[DFT (r2SCAN)] Ag1 C1 O3 (space group Cmcm, No. 63): average volume per atom = 13.6 Å3/atom
[r2SCAN+U with independent particles and r2SCAN+U's gap] Ca2 Fe1 O6 Os1 (space group R32, No. 155): spread in the absorption edge across light polarizations = 0.01 eV, ε_∞ (IPA) = 7.32, linear absorption coefficient at a wavelength of 589 nm = 27.22 per μm, theoretical maximum solar cell efficiency for a film 50 nm thick = 21.9 %